{"formula": "TaNbMo₂", "sg": "P4/mmm, no. 123", "xc": "SevenNet-l3i5 (machine-learned potential)", "atomic volume [A^3/atom]": 17.0}